| Compound | Space group | Case | Method | Remark | Result | experiment |
|---|---|---|---|---|---|---|
| SrAl4Te7 | Pmn21 | - | r²SCAN+rVV10 | - | Al 3p orbital occupancy per atom 1.8; Te 5s orbital occupancy per atom 1.7; band center ε_5s − E_VBM of occupied Te states -10.52 eV; Te 5p orbital occupancy per atom 4.5; band center ε_5p − E_VBM of occupied Te states -1.93 eV | - |
| CaWO4 | I41/a, No. 88 | - | HSE06 | - | lattice constant a 5.263 Å; c lattice constant 11.40 Å; theoretical density 6.055 g/cm^3; avg. NN distance rNN 1.893 Å; min. W–1NN distance 1.780 Å; distance from W to its farthest first-shell neighbor 1.780 Å | a = 5.25, c = 11.39 Å (scheelite), density = 6 g/cm³ (scheelite, specific gravity of mineral) |
| HfMoO4 | C2/m, No. 12 | - | r²SCAN+U and HSE06 | - | frequency ω of the strongest infrared-active mode 345 1/cm; highest infrared intensity among the vibrational modes 2241 km/mol; infrared intensity sum 8541 km/mol; highest infrared-active longitudinal optical mode frequency 763 1/cm | - |
| RbCdCl3 | Pnma, No. 62 | In_Cd center | HSE06 | - | (1+/1−) CTL above the VBM 3.65 eV; (1+/1−) CTL below the CBM 1.47 eV | - |
| La3Co4Al2 | C2/m, No. 12 | - | r2SCAN | - | EFG tensor eigenvalue Vzz for Al 3.05 ×10²¹ V/m²; asymmetry parameter of the electric field gradient at Al 0.30; abs(CQ) for Al 10.8 MHz; highest pure quadrupole resonance frequency of aluminum 3.18 MHz | - |
| Sr5Nb4O15(10-10) surface | P-3c1, No. 165 | top layer O, then Sr2NbO2, from the bulk band edges | HSE06 | - | CBM depth below vacuum 2.54 eV | - |
| FePd | I41/amd | - | MEAM (force field) | - | polycrystalline shear modulus in the Voigt-Reuss-Hill approximation 37.95 GPa; modulus of elasticity (Hill average) 105.5 GPa; elastic tensor component C11 183.6 GPa; elastic tensor component C12 149.3 GPa; elastic tensor component C13 140.5 GPa; elastic tensor component C33 202.9 GPa | - |
| La8Sb3AsTe4 | R-3m, No. 166 | - | r²SCAN+rVV10 | - | average Bader volume per La atom 24.5 Å3; average Bader volume per Sb atom 43.5 Å3; average Bader volume per As atom 37.6 Å3; average Bader volume per Te atom 43.7 Å3 | - |
| Ga4Al3P2As5 | R3m, No. 160 | Fe_Ga center (site 3 of 4), on 1 of 12 sublattice sites | SCAN+rVV10 | doubtful: it includes the strain energy of another functional's geometry | substitutional energy 1.59 eV | - |
| Ca2PF | Pmmn | - | r2SCAN | - | bulk modulus 60 GPa | - |
| Sc3Hf3MnSb2 | P-62m, No. 189 | - | r2SCAN | - | formation energy from the elements -0.55 eV atom⁻¹ | - |
| YMnIn5 | P4/mmm, No. 123 | - | r2SCAN | - | maximum sphere-projected spin moment 3.65 Bohr magnetons | - |
| Sr2Mn3Sb2O2 | I4/mmm | - | r2SCAN | - | slope of ln(magnetic moment) vs. ln(volume) 0.29; incompressibility K 59.6 GPa | - |
| BaIrO3 | C2/c, No. 15 | - | HSE06 | - | calculated lowest direct bandgap 0.28 eV | BaIrO3 (9R, C2/m): optical gap = 0.15 eV (single crystal, approximate, gap opening below the 180 K magnetic transition) |
| TaAu5 | P-62m, No. 189 | - | PET-OMat-S (machine-learned potential) | - | volume per atom 17.7 Å³/atom | - |
| BaLaZr2O6 | P4/mmm | - | MACE-MPA-0 (machine-learned potential) | - | lowest optical-branch frequency at the BZ center (negative for an imaginary mode) -113.8 1/cm | - |
| B1 MgO | - | B_Mg-Vac_Mg | HSE06 | shallow levels aren't counted | maximum stable defect charge q 2 e; min. stable charge state -1 e | - |
| GeSb2Te4 (0001) deposited on MgAl2Se4 (0001) | - | - | r²SCAN+rVV10 | - | ideal work of separation 0.200 J/m²; minimum atom–atom distance between film and substrate 3.71 Å; interface dipole (ID) 0.0975 eV | - |
| ordered Sr0.75Ca0.25S | P4/mmm, No. 123 | - | HSE06 | - | calculated smallest direct gap 3.439 eV | - |
| Ca2Mn2P2N | C2/m, No. 12 | - | r2SCAN | - | C46 0.0 GPa | - |
| YSc3S6 | P21/m | - | HSE06 + spin-orbit coupling | - | thermopower S (undoped, T = 900 K) 27 μV K⁻¹ | - |
| ScMgSn4 | I4/mcm, No. 140 | - | r2SCAN | - | wavelength of the reflectance dip 510 nm; reflectivity at the dip 56 % | - |
| Ni5SnP | P4/mmm, No. 123 | - | r2SCAN | - | hyperbolic window width 0.00 eV; average interband ε₂ between 800 and 2500 nm 44 | - |
| Mg2BN2Br | C2/c | at 600 K | r2SCAN | - | a-axis lattice thermal conductivity of a single 100 nm grain 2.3 W/m·K; b-axis lattice thermal conductivity of a single 100 nm grain 2.0 W/m·K; lattice thermal conductivity κL of an individual 100 nm crystallite along the c axis 1.8 W/m·K | - |